- Li2LaScCd2Sb4 in P-3m1: GGA-PBEsol unit-cell volume 257.7 Å³, number of formula units Z 1
- LaCoSn4 in Cmcm: GGA-PBEsol unit-cell volume (24 atoms) 548.0 Å³